| Compound | Space group | Method | Energy relative to the I4/mcm structure [meV/atom] |
|---|---|---|---|
| CoSi2 | P6/mmm | GFN1-xTB (tight binding) | 269.4 |